First-principles data

| Formula | Symmetry | Method | Hydrogenic donor binding energy [meV] | Effective Bohr radius of a hydrogenic donor [Å] | Static relative permittivity ε_r screening a point charge |
|---|---|---|---|---|---|
| ZnHfO3 | R-3 | r²SCAN | 19.3 | 18.8 | 19.6 |
| 2H-SiC | P63mc | r²SCAN | 52.2 | 13.7 | 10.0 |
| double perovskite Sr2AlTaO6 | Fm-3m | r²SCAN | 54.8 | 5.5 | 23.3 |